Calculated properties

We ran DFT (r2SCAN) on a dilute solid solution of phosphorus in tetragonal Ta3B2 [P4/mbm] and found that its solution energy of P is -2.09 eV, its enthalpy of solution of P at saturation is 0.70 eV and its misfit volume of P is 6.0 Å^3.